First-principles data

Formula; Space group; Functional; Formation energy [eV/atom]
rhombohedral cesium protactinium plutonium selenide Cs₃PaPu₃Se₈; R3̄m; r2SCAN+rVV10; -1.8
triclinic V₈Nb₇SiO₃₂; P1; r2SCAN+U; -2.8
rhombohedral Pu₇SiCl₁₂; R3̄; r2SCAN+U; -2.1
Sc3Hf6Ir6PdPt2Bi3Sb6; P3m1; r2SCAN; -1.0